Calculated properties

FrCsPtH2 [P4/nmm, tetragonal] / HSE06 / conventional cell volume (10 atoms) 277.8 Å³
ZrOTe [P4/nmm, tetragonal] / HSE06 / cell volume 124.6 Å³ / number of atoms in the cell 6
SrCu2GeSe4 [P3_221, trigonal] / MS0 (remark: doubtful: the cell isn't fully relaxed) / unit-cell volume 580.4 Å³ / number of atoms in the cell 24
C10H14O4Ni [P-1] / r2SCAN+rVV10+SOC / volume of the conventional unit cell (Z = 1) 247.5 Å³ / volume per atom 8.534 Å³
Fe6Pd12Au [R-3, rhombohedral] / r²SCAN / cell volume (hexagonal axes) 820.8 Å³ / number of formula units Z 3
Cd3HgS4 [Pm-3m, cubic] / WC / unit cell volume 159.8 Å³ / number of atoms in the cell 8
SrMgPdSi2 [I-4m2, tetragonal] / r²SCAN / cell volume V 197.7 Å³ / number of formula units Z 2
CsLaP4O12 [P2_1, monoclinic] / r2SCANh / cell volume (36 atoms) 591.8 Å³
Ni3Fe [I4/mmm] / EAM (force field) / unit-cell volume 83.97 Å³ / number of formula units Z 2
B2 ScPd / PBE+D3 / volume of the unit cell 34.86 Å³ / number of atoms in the cell 2
HfMoSe5 [I4mm, tetragonal] / PBEsol / conventional cell volume (Z = 2) 552.6 Å³
NbRhGa [P-62m, hexagonal] / r²SCAN / cell volume V 137.4 Å³ / number of atoms in the cell 9
CaZnC2O6 [R-3, rhombohedral] / PBEsol / unit cell volume (hexagonal axes) 320.5 Å³ / number of atoms in the cell 30
LaAl3 [Pmmn, orthorhombic] / PBEsol / cell volume 172.2 Å³ / number of atoms in the cell 8
chalcopyrite CdSiAs2 [I-42d] / PBE0 / unit cell volume 382.7 Å³ / number of formula units Z 4
AlN [P6cc, hexagonal] / r²SCAN / cell volume 308.6 Å³ / number of formula units Z 12
Mn3Co3Ga2 [P-4m2, tetragonal] / PBEsol / unit-cell volume 92.84 Å³ / number of atoms in the cell 8
WMoS4 [Pmmn] / LDA / cell volume 203.5 Å³ / number of formula units Z 2
AlIn3Ga4As6Sb2 [Pm, monoclinic] / r²SCAN / conventional cell volume 422.7 Å³ / number of formula units Z 1
MgCd3Se2Te2 [Amm2] / r2SCAN+D4 / conventional cell volume 496.7 Å³ / number of formula units Z 2
Hf2NbO6 [P2_1/c, monoclinic] / r²SCAN / volume of the unit cell 418.0 Å³ / number of atoms in the cell 36
In2CuMnS4 [Amm2, orthorhombic] / r²SCAN / conventional cell volume (16 atoms) 366.2 Å³
Ta3NbMo2 [P4/mmm] / PET-OMat-S (machine-learned potential) / volume of the unit cell 103.8 Å³ / number of atoms in the cell 6
half-Heusler NaCdAs / LDA / unit-cell volume (Z = 4) 264.2 Å³ / volume per atom 22.02 Å³